HSE12s gives InCu2Ga3O6 (C2/m) a unit cell volume (24 atoms) of 278.4 Å³.
r2SCAN+rVV10 predicts that monoclinic Y2VTe5 (C2/m) has a unit cell volume (32 atoms) of 906.9 Å³ and a volume per atom of 28.34 Å³.
PBEsol predicts that Ta2O5 (Pbam) has a unit cell volume (Z = 2) of 243.5 Å³.
PBEsol predicts that tetragonal Sr2IrH5 (I4mm) has a unit cell volume (Z = 2) of 216.2 Å³ and a volume per atom of 13.51 Å³.
MACE-MPA-0 (machine-learned potential) gives tetragonal Mg2Y3Lu (P4/mmm) a unit cell volume (Z = 1) of 173.3 Å³.
GAM predicts that Mg3Ni4Pd2Sb3 (Imm2) has a unit cell volume (Z = 2) of 375.0 Å³.
PBEsol gives monoclinic NbW4Mo (C2/m) a unit cell volume (Z = 2) of 190.5 Å³.
r²SCAN gives trigonal Sr2SeH2 (P-3m1) a unit cell volume (Z = 1) of 113.2 Å³.
LDA gives tetragonal Ti3Ga (I4/mmm) a unit cell volume of 121.6 Å³ and a number of formula units Z of 2.
PET-OMat-S (machine-learned potential) gives WRu4Al3 (P4/mmm) a unit cell volume of 111.6 Å³ and a number of formula units Z of 1.
r²SCAN gives monoclinic MnCoFePt5Pd2Ni2 (Pm) a unit cell volume of 167.8 Å³ and a number of formula units Z of 1.
PBEsol predicts that monoclinic Ba2InSnAs (P21/m) has a unit cell volume of 359.5 Å³ and a number of formula units Z of 2.
r²SCAN predicts that monoclinic BaSrCa2Au4In4 (C2/m) has a unit cell volume (24 atoms) of 639.9 Å³.
HSE06 gives double perovskite Sr2CaWO6 (P21/c) a unit cell volume of 276.6 Å³ and a number of formula units Z of 2.
r2SCAN+rVV10 gives rhombohedral NaBa2O (R-3m) a unit cell volume (hexagonal axes, 24 atoms) of 827.5 Å³ and a volume per atom of 34.48 Å³.
r²SCAN predicts that tetragonal Pb2VTcO6 (P4/mbm) has a unit cell volume of 243.8 Å³, a number of atoms in the cell of 20 and a volume per atom of 12.19 Å³.
MACE-MPA-0 (machine-learned potential) predicts that Ti3V2Mn3 (Immm) has a unit cell volume of 213.0 Å³ and a number of formula units Z of 2.
r2SCAN+rVV10 gives monoclinic PbLa3Te3 (C2) a unit cell volume (28 atoms) of 910.8 Å³ and a volume per atom of 32.53 Å³.
r²SCAN predicts that YNi4As2 (P42/mnm) has a unit cell volume (Z = 2) of 194.3 Å³ and a volume per atom of 13.88 Å³.
SCAN gives fluorite calcium fluoride a unit cell volume of 159.8 Å³ and a number of formula units Z of 4.
r2SCAN+rVV10 predicts that L12 PdCu3 (Pm-3m) has a unit cell volume (4 atoms) of 48.88 Å³.
r²SCAN predicts that BeSc2P2S (P-6m2) has a unit cell volume of 128.0 Å³ and a number of formula units Z of 1.
r2SCAN+U gives triclinic Sr7W16SbO48 (P1) a unit cell volume of 1034 Å³, a number of atoms in the cell of 72 and a volume per atom of 14.36 Å³.
PBEsol predicts that hexagonal NpAlGa (P63/mmc) has a unit cell volume (6 atoms) of 107.2 Å³ and a volume per atom of 17.86 Å³.